Task: estimate the r2SCAN+rVV10 result for IrAsSe (space group Pmn21).
Answer: volume of the conventional unit cell 109.3 Å³ and number of formula units Z 2

Task: estimate the PBEsol result for Al5GaP2As4 (space group No. 8).
Answer: volume of the conventional unit cell 528.4 Å³, number of formula units Z 2 and volume per atom 22.02 Å³

Q: What does r2SCAN give for Sc3B (space group No. 187)?
A: The volume of the conventional unit cell is 305.1 Å³ and the number of atoms in the cell is 16.

Q: What does PET-OMat-S (machine-learned potential) give for SrCo2GeP (space group No. 107)?
A: The volume of the conventional unit cell (Z = 2) is 173.6 Å³.

Task: estimate the r2SCAN result for CaMg3Zn (space group P21/m).
Answer: volume of the conventional unit cell 244.6 Å³ and number of formula units Z 2

Task: estimate the r2SCAN result for LaIr2P (space group No. 63).
Answer: volume of the conventional unit cell (Z = 4) 294.6 Å³

Task: estimate the optPBE-vdW result for ordered Ga0.75Al0.25As0.5Sb0.5 (space group No. 156).
Answer: volume of the conventional unit cell 216.6 Å³ and number of atoms in the cell 8

Task: estimate the PET-OMat-S (machine-learned potential) result for CoNi2Cu (space group No. 123).
Answer: volume of the conventional unit cell (Z = 1) 44.05 Å³ and volume per atom 11.01 Å³

Q: What does r2SCAN give for Nb3V2Ge (space group C2)?
A: The volume of the conventional unit cell (120 atoms) is 1906 Å³.

Task: estimate the PBEsol result for TlCuBrI (space group No. 156).
Answer: volume of the conventional unit cell (4 atoms) 136.0 Å³

Q: What does r2SCAN give for UPb (space group No. 221)?
A: The volume of the conventional unit cell (Z = 1) is 56.53 Å³.

Q: What does PBEsol give for HfMoP2 (space group No. 44)?
A: The volume of the conventional unit cell (Z = 2) is 125.4 Å³ and the volume per atom is 15.67 Å³.

Q: What does r2SCAN give for NbNi4 (space group I4/m)?
A: The volume of the conventional unit cell (Z = 2) is 117.5 Å³ and the volume per atom is 11.75 Å³.

Task: estimate the PBE result for AuPO2 (space group No. 166).
Answer: volume of the conventional unit cell (hexagonal axes) 161.2 Å³ and number of formula units Z 3

Q: What does LDA give for α-GeSe (space group No. 62)?
A: The volume of the conventional unit cell (Z = 4) is 174.0 Å³.

Q: What does LDA give for NbW2S4Te2 (space group No. 8)?
A: The volume of the conventional unit cell is 353.8 Å³ and the number of formula units Z is 2.

Q: What does r2SCAN give for Sr2FeAlO6 (space group No. 123)?
A: The volume of the conventional unit cell (Z = 1) is 109.1 Å³.

Task: estimate the PET-OMAD-S (machine-learned potential) result for orthorhombic PdGe.
Answer: volume of the conventional unit cell (8 atoms) 126.5 Å³

Task: estimate the r2SCAN+U result for KCdPuCl6 (space group No. 163).
Answer: volume of the conventional unit cell 570.1 Å³ and number of formula units Z 2

Task: estimate the MACE-MPA-0 (machine-learned potential) result for ordered Hf0.25Zr0.25Ti0.5O2 (space group No. 6).
Answer: volume of the conventional unit cell 134.4 Å³, number of atoms in the cell 12 and volume per atom 11.20 Å³

Q: What does r2SCAN+SOC give for Nb3AgHg (space group No. 42)?
A: The volume of the conventional unit cell (20 atoms) is 365.1 Å³.

Task: estimate the r2SCAN result for ScHf3N2 (space group P-3m1).
Answer: volume of the conventional unit cell 187.3 Å³ and number of formula units Z 2

Task: estimate the vdW-DF result for Au5AgSn6 (space group P-3m1).
Answer: volume of the conventional unit cell 313.8 Å³ and number of atoms in the cell 12

Q: What does r2SCAN give for CaBi2PuO8 (space group No. 65)?
A: The volume of the conventional unit cell (24 atoms) is 361.7 Å³.

Q: What does PBE give for Li2NiHfS4 (space group No. 10)?
A: The volume of the conventional unit cell is 137.8 Å³ and the number of formula units Z is 1.

Q: What does r2SCAN give for BAs (space group No. 194)?
A: The volume of the conventional unit cell is 49.79 Å³, the number of formula units Z is 2 and the volume per atom is 12.45 Å³.

Q: What does r2SCAN give for Na2CdZrO4 (space group No. 82)?
A: The volume of the conventional unit cell (16 atoms) is 257.9 Å³ and the volume per atom is 16.12 Å³.

Q: What does r2SCANh give for Lu14YAgBi16O48 (space group P1)?
A: The volume of the conventional unit cell (Z = 1) is 1240 Å³.

Q: What does HSE06 give for AgZnTaO4 (space group I-4)?
A: The volume of the conventional unit cell is 238.5 Å³ and the number of formula units Z is 2.

Q: What does r2SCAN give for KOH (space group No. 14)?
A: The volume of the conventional unit cell is 163.1 Å³ and the number of formula units Z is 4.

Q: What does PBEsol give for Sc2InAl2N5 (space group C2/m)?
A: The volume of the conventional unit cell is 206.3 Å³ and the number of formula units Z is 2.

Task: estimate the PBEsol result for CrFeB8 (space group No. 10).
Answer: volume of the conventional unit cell 71.47 Å³ and number of atoms in the cell 10